Simulation summary

Q: What does BEEF-vdW give for Cu2DyPb2 in I4/mmm (remark: another spin order may be lower)?
A: The magnetic moment per formula unit is 4.43 μB.

Q: What does rSCAN give for CuFeSi2 in Pmn21 (remark: another spin order may be lower)?
A: The total magnetic moment is 1.0 μB/formula unit.

Q: What does r²SCAN give for ErRe2 in P63/mmc (remark: 4f moments left out)?
A: The net moment per formula unit is 0.00 μB.

Task: estimate the r²SCAN result for RbHf2Ti2N5 in R-3m.
Answer: magnetic moment 0.00 μB per formula unit

Task: estimate the GGA-PBEsol result for CaCrMoO6 in Cm (remark: another spin order may be lower).
Answer: total magnetic moment 2.00 μB/formula unit

Task: estimate the r²SCAN result for K2NiVS4 in Fddd.
Answer: total magnetic moment 1.00 μB per formula unit

Task: estimate the r²SCAN result for Mn2Rh4Se3S5 in Cm.
Answer: net moment 0.00 μB/formula unit

Q: What does r2SCAN+rVV10 give for AsSbSeTe2 in C2/m?
A: The total magnetic moment is 0.00 μB per formula unit.

Task: estimate the r²SCAN result for molybdenum phosphide in P-6m2.
Answer: total spin moment 0.00 μB/formula unit

Q: What does r2SCAN+U give for TiTaO4 in P21/c?
A: The total magnetic moment is 0.00 μB/formula unit.

Q: What does r2SCAN+rVV10 give for BIn3O3 in P63/m?
A: The total spin moment is 0.00 μB/formula unit.

Q: What does r2SCAN+rVV10 give for AcOCl in P4/nmm?
A: The net magnetic moment is 0.00 μB per formula unit.